Computed values

A neutral Zn vacancy in ZnGeO3 in Pnma (Zn-rich) was studied in r2SCAN, where its energy of formation equals 6.19 eV.
LaTe2 in Pma2 was studied in PBEsol + SOC, where its ρ_a(300 K) equals 30 uOhm cm and its electrical resistivity along the c axis at room temperature equals 330 uOhm cm.